First-principles data

formula; symmetry; case; method; remark; result
4H-SiC; P63mc; Al on Si's site next to interstitial H; HSE06; -; "metastable transition level above valence band (-1/-2) 1.64 eV; metastable transition level below conduction band (-1/-2) 1.50 eV"
o-hafnium oxide; #29; F–vacancy complex (F(O)–Vac(Hf)); HSE06; F_O–v_Hf can rearrange into a lower defect; "metastable transition level above valence band (-1/-2) 1.90 eV; metastable transition level below conduction band (-1/-2) 4.19 eV; metastable transition level above valence band (-2/-3) 1.56 eV; metastable transition level below conduction band (-2/-3) 4.52 eV"